Computed values

crystal	method	remark	total (electronic + ionic) out-of-plane dielectric constant of the film
SiO2 (101) (P4_12_12)/WN (0001) junction	r2SCAN+rVV10	this method missed its lab check	4.08
P63mc BeO(10-10) on P4/mmm TiAl(001)	r2SCAN+rVV10	this method missed its lab check	6.70